First-principles data

Compound & Symmetry & Theory & Result \\
\hline
Br6CdK2Mg & C2/m, no. 12 & r2SCAN & cell volume 584.0 Å³; number of formula units Z 2; volume per atom 29.20 Å³ \\
HfIn5Rh & P4/mmm, no. 123 & LDA & unit cell volume 142.7 Å³; number of atoms in the cell 7 \\
Bi2CsMg2Rb & P4mm, no. 99 & PBEsol & cell volume V 218.4 Å³; number of formula units Z 1 \\
trisilver phosphate (Ag3PO4) & P63mc, no. 186 & r2SCAN & cell volume V (Z = 2) 222.4 Å³; volume per atom 13.90 Å³ \\